First-principles data

r²SCAN gives Ru2SnZr (P4/mmm, #123) a Bader partial charge averaged over Ru sites of -0.99 e, a Bader partial charge averaged over Zr sites of 1.63 e and a Bader partial charge averaged over Sn sites of 0.35 e.
r²SCAN predicts that Ca2Ga4La (Immm, #71) has a σ_abs/V for a small spherical nanoparticle in water at λ = 400–700 nm of 18 μm²/μm³ and a σ_abs/V for a small spherical nanoparticle in water at λ = 700–1350 nm of 6.6 μm²/μm³.
rev-vdW-DF2 gives ThTe5 (Cmcm) a net spin moment of 0.0 μ_B/atom.
r²SCAN gives Hg7Se6Te (R3m) (at 1.5 GPa) a volumetric change of -2.854 %.